DFT results

At the PBEsol level, InLiO2 (P63/mmc) shows a volume of 13 Å³ per atom.
According to r²SCAN with HSE06 band edges, the 4H-SiC(000-1)/iridium interface (remark: this method failed its lab check) has an electron barrier of 1.01 eV and a hole barrier of 2.13 eV. Measurements on Ir on SiC (4H) find a Schottky barrier for electrons of 1.35 eV (film, n-type epilayer, C-V).